Calculated properties

LDA gives NiSi (nickel monosilicide) [C2/m] a unit cell volume (Z = 8) of 183.9 Å³ and a volume per atom of 11.50 Å³.
r²SCAN gives MgZnBeO3 [P21] a unit cell volume of 118.0 Å³ and a number of atoms in the cell of 12.
r²SCAN gives Ni8In2Se [P4/mmm] a unit cell volume of 140.9 Å³ and a number of formula units Z of 1.
r²SCAN+rVV10 predicts that ZnB4Sb3 [P1] has a unit cell volume of 1225 Å³, a number of atoms in the cell of 72 and a volume per atom of 17.02 Å³.
HSE06 gives MoNi7 [P-6m2] a unit cell volume of 87.70 Å³, a number of atoms in the cell of 8 and a volume per atom of 10.96 Å³.
r²SCAN gives Hf3Co8Pd [R3m] a unit cell volume (hexagonal axes, Z = 3) of 479.9 Å³ and a volume per atom of 13.33 Å³.
PBEsol gives HfMoN2 [Pmma] a unit cell volume of 84.44 Å³ and a number of formula units Z of 2.
MACE-MPA-0 (machine-learned potential) predicts that Hf4CrN4 [I4/m] has a unit cell volume (Z = 2) of 222.2 Å³ and a volume per atom of 12.34 Å³.
r²SCAN+D3(BJ)-ATM gives K2YO6Br [Fm-3m] a unit cell volume of 514.6 Å³, a number of atoms in the cell of 40 and a volume per atom of 12.87 Å³.
r²SCAN gives Ti3W3Sb2 [R32] a unit cell volume (hexagonal axes) of 401.0 Å³ and a number of atoms in the cell of 24.
PBE predicts that VTaCSi [R3m] has a unit cell volume (hexagonal axes) of 156.2 Å³, a number of atoms in the cell of 12 and a volume per atom of 13.01 Å³.
r²SCAN+rVV10 predicts that FeScAlCrTe6 [Cm] has a unit cell volume (Z = 2) of 605.0 Å³.
r²SCAN predicts that Sc4C2BiP [P-6m2] has a unit cell volume (Z = 1) of 139.3 Å³.
rev-vdW-DF2 gives Ta3Ru [Fm-3m] a unit cell volume (16 atoms) of 266.1 Å³ and a volume per atom of 16.63 Å³.
PBEsol+U gives Zn2GeO4 (zinc germanate) [I-42d] a unit cell volume of 316.9 Å³ and a number of atoms in the cell of 28.
r²SCAN predicts that LiOH·2H2O [P1] has a unit cell volume of 64.26 Å³, a number of formula units Z of 1 and a volume per atom of 7.140 Å³.